Simulation summary

1. CaHgO2 (calcium mercury oxide) in C2/m: r2SCAN+rVV10 magnetic moment 0.0 μB/atom